| formula | symmetry | case | functional | ΔHf [eV/atom] | observed |
|---|---|---|---|---|---|
| olivine-type Mg₂GeS₄ | - | - | DFT (r2SCAN) | -1.17 | - |
| trigonal kalsilite (KAlSiO₄) | - | - | DFT (r2SCAN) | -3.02 | KAlSiO4 (kalsilite, P63): formation enthalpy = -2131.4 kJ/mol (298.15 K) |
| Ag2RuO2(AsO4) | P-1 | - | DFT (r2SCAN) | -0.88 | - |
| Fe₃CoB₂ | No. 63 | - | DFT (r2SCAN) | -0.24 | - |
| LiLaP₂ | No. 11 | - | DFT (r2SCAN) | -1.18 | - |
| NaAg₂SbS₃ | No. 9 | - | r²SCAN+rVV10 | -0.42 | - |
| ThMnSnN | No. 11 | - | r²SCAN+rVV10 | -1.00 | - |
| Li₄Zn₂Al₄Si₅ | No. 82 | - | DFT (r2SCAN) | -0.16 | - |
| Nb₂Mn₃Fe | No. 194 | - | DFT (r2SCAN) | -0.03 | - |
| ScNbGaC | P-3m1 | - | DFT (r2SCAN) | -0.61 | - |
| cubic cesium lithium molybdate | - | - | r²SCAN0 | -2.20 | - |
| tetragonal spinel Cu₂GeO₄ | - | - | DFT (r2SCAN) | -1.18 | - |
| ScAl | Cmcm | - | DFT (r2SCAN) | -0.44 | - |
| U2BeC2 | I4/mmm | - | DFT (r2SCAN) | -0.26 | - |
| TiFeSi | No. 46 | no spin | DFT (r2SCAN) | -0.58 | - |
| Na₂AuAs | No. 63 | - | PET-OMAD-S (machine-learned potential) | -0.45 | - |